Q: What does GFN1-xTB (tight binding) give for rhombohedral Ge2C3 (space group No. 160)?
A: The unit-cell volume (hexagonal axes) is 342.6 Å³ and the number of atoms in the cell is 30.

Task: estimate the r2SCAN+rVV10 result for trigonal LaZrSbO6 (space group No. 149).
Answer: cell volume V 129.5 Å³, number of atoms in the cell 9 and volume per atom 14.39 Å³

Task: estimate the r2SCAN+U result for CoP4O11 (space group P21/c).
Answer: unit cell volume (64 atoms) 845.4 Å³

Task: estimate the PET-OMAD-S (machine-learned potential) result for tetragonal Lu3ScZn2In2 (space group No. 107).
Answer: conventional cell volume (16 atoms) 345.3 Å³ and volume per atom 21.58 Å³

Task: estimate the r2SCAN result for orthorhombic cadmium selenide (CdSe) (space group No. 59).
Answer: volume of the conventional unit cell 376.6 Å³ and number of formula units Z 6

Task: estimate the rSCAN result for NaCl-type scandium monocarbide.
Answer: conventional cell volume (Z = 4) 101.9 Å³

Q: What does r2SCAN give for tetragonal Al4SnSiSe2 (space group No. 82)?
A: The unit cell volume is 400.9 Å³ and the number of formula units Z is 2.

Task: estimate the r2SCAN+U result for monoclinic Na5Mn6Pd12O36 (space group No. 10).
Answer: unit cell volume (59 atoms) 796.5 Å³